* LaPd3Sn2 (C2/m), 119Sn Mössbauer spectrum: DFT (r2SCAN) site-averaged isomer shift δIS (CaSnO3 or SnO2 reference) 1.75 mm/s
* Zn2Te3O8 (C2/c, monoclinic), gap: HSE06, wavelength: 589, thickness: 500: r2SCAN with independent particles and HSE06's gap, at 589 nm refractive index at 589 nm (for photon energies below the direct gap) 2.07, birefringence Δn at 589 nm for a photon energy below the direct gap 0.155
* CrTeSe (P3m1, trigonal): r2SCAN+rVV10 volume dependence of the magnetic moment, ∂ln m/∂ln V 0.35, B 34.8 GPa
* Sc3RuSi3 (Pnma, orthorhombic): DFT (r2SCAN) unscreened Drude plasma frequency ħω_p 1.91 eV, lowest bare plasma energy over all polarisations 1.22 eV, lowest volume plasmon energy Ep 17.81 eV, solar-weighted absorptance of an optically thick sample 49 %, VLT (10 nm film) 28 %, spectral width of the indefinite-permittivity range 0.00 eV